Q: What does DFT-r2SCAN give for tetragonal Hf₂MoCo (P4/mmm)?
A: The unit cell volume is 67.68 Å³ and the number of formula units Z is 1.

Task: estimate the r2SCAN+rVV10 result for Ca2PdSi (R3m).
Answer: unit cell volume (hexagonal axes, 12 atoms) 341.8 Å³ and volume per atom 28.48 Å³

Q: What does DFT-r2SCAN give for trigonal CoVS₂ (P3m1)?
A: The unit cell volume is 67.60 Å³ and the number of formula units Z is 1.

Q: What does DFT-PBEsol give for rhombohedral Bi₂S₃ (R3̄c)?
A: The unit cell volume (hexagonal axes) is 815.4 Å³ and the number of atoms in the cell is 30.

Q: What does PBEsol+D3(BJ) give for tetragonal SrLa₂Hg₃ (P4/mmm)?
A: The unit cell volume (Z = 1) is 165.1 Å³.

Task: estimate the SevenNet-0 (machine-learned potential) result for trigonal ZnMoN₂ (P3̄m1).
Answer: unit cell volume (16 atoms) 170.1 Å³

Task: estimate the optPBE-vdW result for rhombohedral ordered HgS₀.₅Te₀.₅ (R3m).
Answer: unit cell volume (hexagonal axes, 24 atoms) 774.5 Å³

Task: estimate the DFT-r2SCAN result for KRb5F6 (C2/m).
Answer: unit cell volume (Z = 2) 522.7 Å³ and volume per atom 21.78 Å³

Q: What does DFT-PBEsol give for monoclinic ZrTa₂C₃ (C2/m)?
A: The unit cell volume is 137.6 Å³ and the number of atoms in the cell is 12.

Q: What does r2SCAN+D4 give for ZrTiTe4 (P2/m)?
A: The unit cell volume is 177.4 Å³, the number of formula units Z is 1 and the volume per atom is 29.57 Å³.

Q: What does PET-OMat-S (machine-learned potential) give for RbFeF4 (P4/mmm)?
A: The unit cell volume is 102.1 Å³, the number of formula units Z is 1 and the volume per atom is 17.02 Å³.

Q: What does DFT-PBEsol give for VW2 (P21/m)?
A: The unit cell volume is 88.96 Å³ and the number of atoms in the cell is 6.

Q: What does DFT-r2SCAN give for orthorhombic Hf₄ZnN₂ (Cmcm)?
A: The unit cell volume is 415.2 Å³, the number of formula units Z is 4 and the volume per atom is 14.83 Å³.

Q: What does DFT-r2SCAN give for orthorhombic Ti₃NiPt₂Ga₂Al (Amm2)?
A: The unit cell volume is 268.4 Å³, the number of formula units Z is 2 and the volume per atom is 14.91 Å³.

Q: What does DFT-PBEsol give for orthorhombic TaNbNi (Fmmm)?
A: The unit cell volume is 365.7 Å³, the number of atoms in the cell is 24 and the volume per atom is 15.24 Å³.

Task: estimate the DFT-r2SCAN result for rhombohedral TlLuS₂ (R3̄m).
Answer: unit cell volume (hexagonal axes, Z = 3) 302.0 Å³ and volume per atom 25.17 Å³

Task: estimate the DFT-r2SCAN result for triclinic Si₄BAsO₁₂ (P1).
Answer: unit cell volume (Z = 1) 211.7 Å³

Task: estimate the r2SCAN+rVV10 result for monoclinic Zr₂SnS₆ (C2/m).
Answer: unit cell volume 416.1 Å³ and number of atoms in the cell 18

Task: estimate the PBE+D3(BJ) result for orthorhombic W₃SnSe₈ (Pmm2).
Answer: unit cell volume 257.1 Å³ and number of formula units Z 1

Task: estimate the PET-MAD-S 1.6 (machine-learned potential) result for cubic Ag₄Si (Im3̄m).
Answer: unit cell volume (10 atoms) 201.8 Å³ and volume per atom 20.18 Å³

Q: What does DFT-r2SCAN give for monoclinic LaAuS₂ (Pc)?
A: The unit cell volume is 227.2 Å³, the number of atoms in the cell is 8 and the volume per atom is 28.40 Å³.

Q: What does PET-OMat-S (machine-learned potential) give for 3C-SiC (F4̄3m)?
A: The unit cell volume (Z = 4) is 83.80 Å³.

Task: estimate the DFT-PBEsol result for CdMg3S3Se (Pmm2).
Answer: unit cell volume 191.2 Å³ and number of formula units Z 1

Q: What does DFT-PBEsol give for cubic MgAg₆Cl₈ (Fm3̄m)?
A: The unit cell volume is 1277 Å³ and the number of atoms in the cell is 60.

Task: estimate the DFT-r2SCAN result for cubic Au (Fm3̄m).
Answer: unit cell volume 70.28 Å³ and number of atoms in the cell 4

Task: estimate the DFT-PBEsol result for trigonal ordered Cd₀.₅Zn₀.₅Te (P3m1).
Answer: unit cell volume 372.8 Å³ and number of atoms in the cell 12

Q: What does DFT-PBE give for In5P4As (Imm2)?
A: The unit cell volume (20 atoms) is 540.9 Å³.

Q: What does DFT-HSE06 give for BaPb2Br3I3 (P-6)?
A: The unit cell volume (9 atoms) is 307.0 Å³.

Q: What does MACE-MPA-0 (machine-learned potential) give for monoclinic AsGaB₂N₄ (Pm)?
A: The unit cell volume (Z = 1) is 73.37 Å³.

Q: What does DFT-r2SCAN give for cubic NaSrHfSbO₆ (F4̄3m)?
A: The unit cell volume is 518.8 Å³ and the number of formula units Z is 4.

Q: What does DFT-r2SCAN give for tetragonal RbCuSe (I4/mmm)?
A: The unit cell volume (24 atoms) is 878.1 Å³ and the volume per atom is 36.59 Å³.

Task: estimate the DFT-HSE06 result for Be2Si2NAs3 (C2).
Answer: unit cell volume (Z = 2) 247.2 Å³